DFT results

compound	symmetry	method	hole mass (in the ab plane) [m_e]	hole mass (along c) [m_e]
NaP₇	I4₁/acd, #142	r²SCAN	6.8	1.4